DFT results

cristobalite-type NOP [I2$_1$2$_1$2$_1$] by HSE06+BSE -> lowest direct exciton binding energy 0.975 eV, E$_X$ (lowest bright state) 6.258 eV, refractive index at λ = 589 nm from the Bethe–Salpeter equation 1.833
Li2SnF6 [P321] by G0W0+BSE -> lowest direct exciton binding energy 2.655 eV, E$_X$ (lowest bright state) 8.225 eV, refractive index at λ = 589 nm from the Bethe–Salpeter equation 1.420